Simulation summary

Formula	Space group	Functional	Remark	Net moment [μB/formula unit]
Ge$_2$LuNi$_2$	No. 139	r2SCAN	-	0.00
RbNb4HO5	P4/mmm	r2SCAN	-	0.00
Ho$_5$Tl$_3$	No. 140	r2SCAN	4f moments left out	1.09
CrF$_6$Sr	No. 225	r2SCAN	-	2.0